NaRuO3 in R-3 / r²SCAN / basal-plane hole effective mass 1.1 mₑ
K2CaSnSe4 in I-42m / r2SCAN+rVV10 / basal-plane hole effective mass 1.0 mₑ / hole effective mass along the c axis 4.0 mₑ